Simulation summary

With r2SCAN, we obtain for BaSr4Zn [P4/mmm] a calculated band gap of 0.0 eV. Calculations on CaPdO2 [Cmcm] with r2SCAN yield a calculated band gap of 1.5 eV. Calculations on KLiMg2Sb2 [P-3m1] with HSEsol yield a calculated band gap of 1.7 eV. With r2SCAN, we obtain for AcGeIrO6 [P-31c] a calculated band gap of 0.4 eV.